DFT results

[an index that was given by hand] tetragonal GaLiS2 (I-42d, no. 122), gap: HSE06, wavelength: 193, period: 100, width: 30, height: 150 (remark: with an index that was given by hand): wire-grid polarizer extinction ratio at 193 nm = 59.5 dB, optical transmission through the wire-grid polarizer (WGP) at 193 nm = 28 %, film RI at 193 nm = 2.21, thin-film extinction coefficient (k) at λ = 193 nm = 1.18